DFT results

Formula & Space group & Case & Theory & Remark & Result \\
\hline
C$_{8}$H$_{6}$O$_{6}$Pb & P$\bar{1}$ & - & r²SCAN+rVV10 shifted to the HSE06 gap & - & principal refractive index at 589 nm (7° from a) 1.68; principal refractive index at 589 nm (axis inclined 38° to c) 2.07; refractive index at 589 nm in a direction 46° from the b axis 2.09 \\
YLuSi2 & Amm2 & - & PET-OMat-S (machine-learned potential) & - & Hill shear modulus 58.71 GPa; E$_{VRH}$ 144.7 GPa; Poisson's ratio (Voigt–Reuss–Hill average) 0.233; longitudinal acoustic velocity (polycrystalline average) 5.160 km s⁻¹; S-wave velocity of the polycrystalline material 3.046 km s⁻¹; θ$_{D}$ from elastic constants 364.2 K \\
AgCu$_{2}$SbS$_{4}$ & I$\bar{4}$2m & - & r2SCAN & - & antimony electric field gradient (V$_{zz}$) -0.83 ×10²¹ V/m²; asymmetry parameter of the electric field gradient at Sb 0.00; modulus of the antimony nuclear quadrupole coupling e²Qq/h 11.0 MHz; highest nuclear quadrupole resonance frequency of antimony 3.29 MHz; sulfur electric field gradient (V$_{zz}$) 16.2 ×10²¹ V/m²; asymmetry parameter of the electric field gradient at S 0.12 \\
Cs2NaMnF6 & C2/m & - & r²SCAN+U & - & electron DOS mass m$_{de}$ 11 m₀; effective DOS N$_{c}$ (T = 300 K) 9.7e+20 per cm³; energy separation to the next conduction band of the same spin 0.14 eV; separation between the spin-up and spin-down conduction band minima 2.09 eV; m*$_{DOS}$,h 16 m₀; valence-band effective DOS at room temperature 1.6e+21 per cm³ \\
TlAs$_{3}$O$_{8}$ & P$\bar{3}$ & - & r2SCAN & - & average electron effective mass 0.85 m₀ \\
HfZrNiAs & P21/m & - & r2SCAN & metallic, and in good metals electrons carry most of the heat & B/G ratio 1.75; longitudinal sound velocity v$_{L}$ 5.35 km s⁻¹; shear-wave speed c$_{s}$ 3.04 km s⁻¹; v$_{m}$ 3.38 km s⁻¹; θ$_{D}$ 389 K; minimum lattice thermal conductivity κ$_{min}$ 0.95 W/mK \\
CsRbSeF$_{6}$ & P3m1 & - & HSE06 & - & computed minimum direct energy gap 6.06 eV; computed E$_{g}$^SOC 5.60 eV \\
Ti$_{2}$GaN & P6$_{3}$/mmc & Pb atom occupying a Ti lattice site (PbTi), x_Pb = 6.25% & OFR2 & - & electronic density of states near the Fermi level (within about 0.4 eV) 0.451 states/eV per atom \\
BaV$_{12}$S$_{16}$ & Cm & - & r2SCAN & - & barium electric field gradient (V$_{zz}$) 12.7 ×10²¹ V/m²; asymmetry parameter of the electric field gradient at Ba 0.07; modulus of the barium nuclear quadrupole coupling e²Qq/h 72.2 MHz; highest nuclear quadrupole resonance frequency of barium 36.1 MHz \\
HfRuPtCu & Pmmm & - & r2SCAN & - & Hf 5d projected DOS at the Fermi level (states/eV per Hf atom) 0.33; Ru 4d projected DOS at the Fermi level (states/eV per Ru atom) 1.64; Pt 5d projected DOS at the Fermi level (states/eV per Pt atom) 0.41; Cu 3d projected DOS at the Fermi level (states/eV per Cu atom) 0.27 \\
wurtzite AlN & P6$_{3}$mc & complex of a Si atom occupying an Al lattice site and a S atom occupying a N lattice site (SiAl–SN) & HSE06 & shallow levels aren't counted & highest thermodynamically stable charge state 2 e; minimum stable charge 0 e \\
ZrMnRu$_{2}$ & P4/mmm & - & r2SCAN & - & magnetization M 0.88 μB/atom \\